{"compound": "rhombohedral indium telluride (In3Te2)", "space_group": "No. 166", "method": "r2SCAN+rVV10", "unit-cell volume (hexagonal axes) [Å³]": 454.6, "number of formula units Z": 3}
{"compound": "cubic intermetallic ScPd2Li", "space_group": "No. 225", "method": "PBEsol", "unit-cell volume (Z = 4) [Å³]": 245.6}